NdS (Fm$\bar{3}$m, No. 225) by DFT (r2SCAN) → unit cell volume 190.5 Å³, number of atoms in the cell 8, volume per atom 23.81 Å³
Zr$_{2}$TlGe$_{2}$Te$_{2}$ (I4/mmm, No. 139) by DFT (r2SCAN) → unit cell volume 340.2 Å³, number of formula units Z 2
MgHgS$_{2}$ (P3m1, No. 156) by DFT (LDA) → unit cell volume (4 atoms) 94.30 Å³
GaIn$_{6}$P$_{7}$ (R3m, No. 160) by PET-OMat-S (machine-learned potential) → unit cell volume (hexagonal axes, Z = 3) 1077 Å³